First-principles data

At the r2SCAN meta-GGA level, Ti$_{15}$OsSi$_{16}$ (titanium osmium silicide) in Cm, no. 8 shows a net moment per formula unit of 0.00 μB.
According to WC, FeWF$_{6}$ (iron tungsten fluoride) in Fm$\bar{3}$m, no. 225 (remark: doubtful: the run may have ended in a false, metastable or unconverged electronic or spin state; another spin order may be lower) has a net moment per formula unit of 5.8 μB.
At the r²SCAN+U level, rubidium ferrate in P$\bar{3}$m1, no. 164 shows a net moment per formula unit of 0.00 μB.
At the r2SCAN meta-GGA level, In$_{5}$As$_{3}$P$_{2}$ in Imm2, no. 44 shows a net moment per formula unit of 0.00 μB.